First-principles data

With DFT (r2SCAN), we obtain for Pd$_{12}$Sr$_2$Si$_7$ [P-6, hexagonal] a DOS at the Fermi level of 0.45 per eV per atom.